DFT results

compound  space group  functional  result
B2 Ba1 Ir2  Fddd, orthorhombic  DFT (PBEsol)  unit cell volume (40 atoms) 630.2 Å³
Ge1 N4 Sn2  Fd-3m, cubic  DFT (r2SCAN)  unit cell volume 673.1 Å³; number of atoms in the cell 56
As2 Ba3 O1 Zn1  P4/mmm, tetragonal  optB88-vdW  unit cell volume 231.1 Å³; number of atoms in the cell 7
CdZnS2  P3m1  DFT (r2SCAN)  unit cell volume 359.3 Å³; number of atoms in the cell 16
Au1 Cd1 Fr1 S2  Cmme, orthorhombic  r2SCAN+rVV10  unit cell volume 566.0 Å³; number of atoms in the cell 20; volume per atom 28.30 Å³
Ba1 In1 Ni1 O4  Cc, monoclinic  r2SCAN+U  unit cell volume 1111 Å³; number of atoms in the cell 84; volume per atom 13.23 Å³
Li2InGaO4  P-3m1  DFT (PBE)  unit cell volume 100.3 Å³; number of formula units Z 1
C1 In1 Mn1 Mo1  P-3m1, trigonal  DFT (r2SCAN)  unit cell volume (8 atoms) 109.8 Å³; volume per atom 13.72 Å³
SnGe  F-43m  GFN1-xTB (tight binding)  unit cell volume 226.3 Å³; number of formula units Z 4
Fe2 O5 Sr2  Ima2, orthorhombic  r2SCAN+U+rVV10  unit cell volume (36 atoms) 484.6 Å³; volume per atom 13.46 Å³
BaNiZnAl2  I4mm  hybrid DFT (HSE06)  unit cell volume 216.0 Å³; number of formula units Z 2
Co2 Ge1 In1  Fm-3m, cubic  DFT (PBEsol)  unit cell volume 212.8 Å³; number of atoms in the cell 16; volume per atom 13.30 Å³